{"compound": "Ge2SSe", "space_group": "Pmn21", "method": "DFT-LDA", "unit cell volume (8 atoms) [Å³]": 163.7}
{"compound": "LiAsP3O10H", "space_group": "C2", "method": "MACE-MPA-0 (machine-learned potential)", "unit cell volume [Å³]": 544.6, "number of formula units Z": 2}